Simulation summary

According to r2SCAN, La2Pd3CuSn4 (P-4m2) has an interband contribution to ε_2 at 0.5 eV of 47, an interband contribution to ε_2 at 0.75 eV of 32, an interband contribution to ε_2 at 1 eV of 20, an interband contribution to ε_2 at 1.25 eV of 16, an interband contribution to ε_2 at 1.5 eV of 14 and an interband contribution to ε_2 at 2 eV of 14. At the r2SCAN level, Tl2Ba3SrCu2HgO10 (I4mm) shows a ΔH_f of -1.7 eV per atom. At the r2SCAN level, MnPtSi (P-6m2) shows a real part of the dielectric function at 633 nm of 6.1 and an Im(ε) at 633 nm of 18. At the r2SCAN+rVV10 level, YScSbSe (R3m) shows a L* value of 69, a CIE a* of -2, a CIELAB b* of 4 and a chroma in the CIE L*a*b* colour space of 5. According to r2SCAN+rVV10, Cs2KZrCl6 (Fm-3m) has an EFG V_zz (Cs) of -1.40 ×10²¹ V/m², an asymmetry parameter of the electric field gradient at Cs of 0.00, a magnitude of C_Q(Cs) of 0.116 MHz, a frequency of the uppermost Cs NQR line of 0.025 MHz, an EFG V_zz (K) of 0.132 ×10²¹ V/m² and an asymmetry parameter of the electric field gradient at K of 0.00. At the r2SCAN with HSE06 band edges level, S vacancy in Cu2HgSiSe2S2 (Fmm2) shows a (2+/0) charge transition level above the VBM of 0.17 eV and a (2+/0) charge transition level below the CBM of 1.15 eV. According to r2SCAN, the (001) surface of MgSnF4 (P-1) (ending in Sn over 2 F, from the bulk band edges) has a surface ionization potential (IP) of 6.1 eV. According to PBEsol, MgBeZn4Se6 (P3m1) has a ΔH_f of -0.7 eV per atom. According to r2SCAN+rVV10, Rb2Li2TiSe4 (P4_2/mcm) has an average atomic basin volume of rubidium from Bader analysis of 29.2 Å^3, an average atomic basin volume of lithium from Bader analysis of 3.7 Å^3, an average atomic basin volume of titanium from Bader analysis of 10.8 Å^3 and an average atomic basin volume of selenium from Bader analysis of 43.2 Å^3. At the PBEsol level, Cd4Bi6O13 (Amm2) shows a lowest optical-branch frequency at the BZ center (negative for an imaginary mode) of 46.09 cm-1, a one-third of the trace of the high-frequency dielectric tensor of 6.494 and a n_avg (long-wavelength limit, mean over directions) of 2.548. At the PBEsol level, Mg2SnGe2O8 (C2/m) shows an orientationally averaged effective hole mass (harmonic average) of 2.844 mₑ. According to r2SCAN, Rh2Al8Si (C2/m) has a worst-axis resistivity scaling figure of merit ρ_0 × λ of 24.5 ×10⁻¹⁶ Ω m². At the HSE06 level, Rb3PuNb2O8 (P-3m1) shows a computed bandgap energy of 3.1 eV. At the r2SCAN+DMFT at 600 K level, MgVO3 (Cmcm) (double counting: following, kelvin: 600) shows a smaller of the magnetic-ion shares of the valence and conduction band edge states in DMFT, taken as 0 when no gap exists or a wide band sets it of 81 %. At the GFN1-xTB (tight binding) level, Si3C (Pmn2_1) ((100) plane strained biaxially by -1.5%) shows a computed bandgap energy of 0.0 eV. According to r2SCAN, BaNi2Ga9 (P6/mmm) has a volume per atom of 18 Å³/atom.